{"compound": "amorphous Mg70Ag15Cu15", "method": "DFT (r2SCAN)", "remark": "a learned potential made the glass; this method failed its lab check", "total thermal conductivity k (100 K) [W m-1 K-1]": 3.99, "total thermal conductivity k (150 K) [W m-1 K-1]": 5.50, "total thermal conductivity k (200 K) [W m-1 K-1]": 6.82, "total thermal conductivity k (250 K) [W m-1 K-1]": 8.14, "total thermal conductivity k (400 K) [W m-1 K-1]": 12.8, "total thermal conductivity k (500 K) [W m-1 K-1]": 16.7}
{"compound": "a-Ca₄₀Zr₄₀Cu₂₀", "method": "DFT (r2SCAN)", "remark": "a learned potential made the glass; the alloy has partly unmixed; this method failed its lab check", "total thermal conductivity k (100 K) [W m-1 K-1]": 1.74, "total thermal conductivity k (150 K) [W m-1 K-1]": 2.49, "total thermal conductivity k (200 K) [W m-1 K-1]": 3.22, "total thermal conductivity k (250 K) [W m-1 K-1]": 3.94, "total thermal conductivity k (400 K) [W m-1 K-1]": 6.10, "total thermal conductivity k (500 K) [W m-1 K-1]": 7.54}
{"compound": "a-W₇₃Ni₂₇ (at.%)", "method": "DFT (r2SCAN)", "remark": "a learned potential made the glass; some cells are partly ordered; this method failed its lab check", "total thermal conductivity k (600 K) [W m-1 K-1]": 11.5}
{"compound": "a-Zr₆₂Ti₃₈ (at.%)", "method": "DFT (r2SCAN)", "remark": "a learned potential made the glass; some cells are partly ordered; this method failed its lab check", "total thermal conductivity k (600 K) [W m-1 K-1]": 10.2}